DFT results

MgTaPt2 [P4/mmm] was studied in r²SCAN, where its C11 equals 348 GPa, its C12 equals 80.4 GPa, its C13 equals 126 GPa, its C33 equals 249 GPa, its C44 equals 118 GPa and its C66 equals 65.9 GPa.
Interstitial hydrogen in trigonal MgZn4S5 [P3m1] (at the defect's most favorable μ limit) was studied in r²SCAN with HSE06 band edges, where its formation energy at the VBM for charge state +1 equals 0.33 eV, its formation energy at the VBM for charge state 0 equals 2.82 eV and its formation energy at the VBM for charge state -1 equals 3.94 eV.